Computed values

## CdHgS2 [I-42d, no. 122]
PET-MAD-S 1.6 (machine-learned potential) results
unit cell volume: 412.7 Å³
number of formula units Z: 4

## beta-Ti
LDA results
unit cell volume (2 atoms): 31.64 Å³